First-principles data

Task: estimate the DFT (r2SCAN) result for the Ga2Li(11-21) surface (P6222).
Answer: electron work function 3.5 eV

Q: What does DFT (r2SCAN) give for the Ni2Mo(10-10) surface (P6/mmm) (10.5 Å film)?
A: The electron work function is 4.9 eV.